Calculated properties

Within PBEsol, O4TiV2 (Imma) is found to have a lowest q = 0 optical phonon frequency ν_opt (minus sign if imaginary) of -44.26 cm^-1.

AsGeSe (Pnna) (uniaxial strain ε = +0.75% along [010]) was studied in r²SCAN+D3(BJ), where its lowest q = 0 optical phonon frequency ν_opt (minus sign if imaginary) equals 24.50 cm^-1.

Within r2SCAN, CdRh2Sn (Fm-3m) is found to have a lowest q = 0 optical phonon frequency ν_opt (minus sign if imaginary) of 134.5 cm^-1.

Zn4Pt2InAl (P-6m2) was studied in HSE06, where its lowest q = 0 optical phonon frequency ν_opt (minus sign if imaginary) equals 39.13 cm^-1.